compound	symmetry	system	theory	result	observed
Ruddlesden-Popper barium orthostannate	I4/mmm	temperature: 300	Boltzmann equation in r2SCAN+rVV10	average lattice thermal conductivity at 300 K from the Boltzmann transport equation with r2SCAN 6.62 W/(m K); lattice thermal conductivity along the least conductive direction at 300 K (dispersion-corrected r2SCAN) 5.41 W/(m K); maximum-to-minimum directional phonon thermal conductivity ratio at 300 K from vdW-corrected r²SCAN 1.3; mean phonon Γ/ω (r2SCAN+vdW, 300 K) 2.3 %; relative coherence contribution to the lattice thermal conductivity at 300 K (BTE, r2SCAN) 3.14 %	-
rock-salt strontium oxide	Fm-3m	temperature: 300	Boltzmann equation in r2SCAN	average lattice thermal conductivity at 300 K from the Boltzmann transport equation with r2SCAN 13.35 W/(m K); worst-direction phonon thermal conductivity kph at 300 K (Boltzmann transport, r2SCAN) 13.35 W/(m K); κL anisotropy (max/min) at 300 K from the r²SCAN phonon BTE 1.00; mean relative phonon linewidth at 300 K (r2SCAN) 2.9 %; relative coherence contribution to the lattice thermal conductivity at 300 K (BTE, r2SCAN) 0.83 %	thermal conductivity = 0.12 W/(cm K), or 12 W/(m K) (rocksalt, 298 K)